Simulation summary

Q: What does r²SCAN+rVV10 give for PdTeSe [P3m1]?
A: The volume of the conventional unit cell is 65.94 Å³ and the number of formula units Z is 1.

Q: What does MS2 give for O4 Sn1 Zn2 [Cmmm, no. 65]?
A: The volume of the unit cell is 164.2 Å³ and the number of formula units Z is 2.

Task: estimate the r²SCAN-L result for CuAgZnSiSe4 [I-4].
Answer: cell volume 366.5 Å³ and number of atoms in the cell 16

Task: estimate the r²SCANh result for Bi1 Na1 O3 [R3c, no. 161].
Answer: unit-cell volume (hexagonal axes, Z = 6) 388.2 Å³

Q: What does r²SCAN+rVV10 give for Bi1 C1 Ga1 [R-3m, no. 166]?
A: The volume of the unit cell (hexagonal axes) is 322.6 Å³, the number of formula units Z is 6 and the volume per atom is 17.92 Å³.

Q: What does vdW-DF3-opt1 give for LaGaAl [P-6m2]?
A: The unit-cell volume (3 atoms) is 71.91 Å³.

Task: estimate the PET-OMat-S (machine-learned potential) result for N8 Nb7 Ta1 [Fmm2, no. 42].
Answer: unit cell volume 709.7 Å³ and number of formula units Z 4

Task: estimate the LDA result for C20H10F8O4 [P-1, no. 2].
Answer: unit cell volume 405.1 Å³ and number of atoms in the cell 42

Task: estimate the PBEsol result for Hf3 O10 Sr4 [I4/mmm, no. 139].
Answer: cell volume V (Z = 2) 484.5 Å³

Task: estimate the PBE result for pyrite-type RhSe2 [Pa-3].
Answer: unit cell volume (12 atoms) 225.0 Å³

Q: What does LDA give for As1 P1 [P3m1, no. 156] (remark: doubtful: it relaxed to a cell whose proportions differ from the given one's by over 8%)?
A: The cell volume is 40.04 Å³, the number of atoms in the cell is 2 and the volume per atom is 20.02 Å³.

Task: estimate the r²SCAN result for Br4 Cs2 I2 Sn1 [I4/mmm, no. 139].
Answer: cell volume 722.0 Å³ and number of atoms in the cell 18

Q: What does MACE-MPA-0 (machine-learned potential) give for Ir1 O4 Ti1 [Cmmm, no. 65]?
A: The cell volume is 133.1 Å³, the number of atoms in the cell is 12 and the volume per atom is 11.09 Å³.

Q: What does r²SCAN+rVV10 give for Ba1 La1 O6 Ru1 Sr1 [F-43m, no. 216] (remark: not the ground state)?
A: The volume of the conventional unit cell is 614.7 Å³ and the number of formula units Z is 4.

Task: estimate the r²SCAN+U result for Fe2 O8 Sr3 Y1 [Cm, no. 8].
Answer: conventional cell volume (28 atoms) 367.4 Å³

Q: What does r²SCAN+rVV10 give for As1 La5 S4 [I4/mmm, no. 139]?
A: The volume of the unit cell is 521.8 Å³, the number of atoms in the cell is 20 and the volume per atom is 26.09 Å³.